Computed values

Task: estimate the r²SCAN result for GeSi₂As₄ [I4̄2m] (temp. 600 K).
Answer: 100 × F_cubic/F_harmonic at classical thermal displacements 22, % of heat-carrying phonon scattering from 4ph processes 11 and percentage of κ_lat carried by phonon coherences 2

Task: estimate the r²SCAN result for KMgBO₃ [P2₁3] (temp. 600 K).
Answer: 100 × F_cubic/F_harmonic at classical thermal displacements 20, % of heat-carrying phonon scattering from 4ph processes 18 and percentage of κ_lat carried by phonon coherences 38

Task: estimate the r²SCAN result for SrTb₂O₄ [Pnma] (temp. 600 K).
Answer: 100 × F_cubic/F_harmonic at classical thermal displacements 21, % of heat-carrying phonon scattering from 4ph processes 17 and percentage of κ_lat carried by phonon coherences 27

Task: estimate the r²SCAN result for Mg₃N₂ [R3̄c] (temp. 300 K).
Answer: 100 × F_cubic/F_harmonic at classical thermal displacements 15, % of heat-carrying phonon scattering from 4ph processes 3 and percentage of κ_lat carried by phonon coherences 2

Q: What does r2SCAN+rVV10 give for AlSbSe4 [C2/m] (at 300 K)?
A: The 100 × F_cubic/F_harmonic at classical thermal displacements is 18, the % of heat-carrying phonon scattering from 4ph processes is 5 and the percentage of κ_lat carried by phonon coherences is 1.

Task: estimate the r2SCAN+rVV10 result for Zn5Te4Se [P3m1] (at 300 K).
Answer: 100 × F_cubic/F_harmonic at classical thermal displacements 22, % of heat-carrying phonon scattering from 4ph processes 16 and percentage of κ_lat carried by phonon coherences 2

Q: What does r2SCAN+rVV10 give for CuSc₅Te₈ [F4̄3m] (temp. 300 K)?
A: The 100 × F_cubic/F_harmonic at classical thermal displacements is 22, the % of heat-carrying phonon scattering from 4ph processes is 11 and the percentage of κ_lat carried by phonon coherences is 5.

Q: What does r²SCAN give for Cu₂Ga₂Se₃S [C2] (temp. 300 K)?
A: The 100 × F_cubic/F_harmonic at classical thermal displacements is 21, the % of heat-carrying phonon scattering from 4ph processes is 13 and the percentage of κ_lat carried by phonon coherences is 1.

Task: estimate the r²SCAN result for Cr₃C₂ [Pnma] (temp. 300 K).
Answer: 100 × F_cubic/F_harmonic at classical thermal displacements 14, % of heat-carrying phonon scattering from 4ph processes 2 and percentage of κ_lat carried by phonon coherences 3

Q: What does r²SCAN give for SrCaZnP₂ [Cmc2₁] (temp. 600 K)?
A: The 100 × F_cubic/F_harmonic at classical thermal displacements is 27, the % of heat-carrying phonon scattering from 4ph processes is 8 and the percentage of κ_lat carried by phonon coherences is 16.

Task: estimate the r²SCAN result for Cu₂ZnSiSeS₃ [Cm] (temp. 600 K).
Answer: 100 × F_cubic/F_harmonic at classical thermal displacements 28, % of heat-carrying phonon scattering from 4ph processes 23 and percentage of κ_lat carried by phonon coherences 6

Task: estimate the r2SCAN+rVV10 result for Ba₆PdS₅ [C2/m] (temp. 600 K).
Answer: 100 × F_cubic/F_harmonic at classical thermal displacements 29 and % of heat-carrying phonon scattering from 4ph processes 12

Task: estimate the r2SCAN+rVV10 result for Ba2ZnSbAs [P21/m] (at 300 K).
Answer: 100 × F_cubic/F_harmonic at classical thermal displacements 22, % of heat-carrying phonon scattering from 4ph processes 11 and percentage of κ_lat carried by phonon coherences 7

Task: estimate the r²SCAN result for Cu₃PtO₆ [R3] (temp. 600 K).
Answer: 100 × F_cubic/F_harmonic at classical thermal displacements 22, % of heat-carrying phonon scattering from 4ph processes 8 and percentage of κ_lat carried by phonon coherences 10

Task: estimate the r²SCAN result for D022 TaAl₃ [I4/mmm] (temp. 300 K).
Answer: 100 × F_cubic/F_harmonic at classical thermal displacements 11, % of heat-carrying phonon scattering from 4ph processes 5 and percentage of κ_lat carried by phonon coherences 0.00

Task: estimate the r2SCAN+rVV10 result for Cs2SiS3 [C2/m] (at 300 K).
Answer: 100 × F_cubic/F_harmonic at classical thermal displacements 20, % of heat-carrying phonon scattering from 4ph processes 26 and percentage of κ_lat carried by phonon coherences 20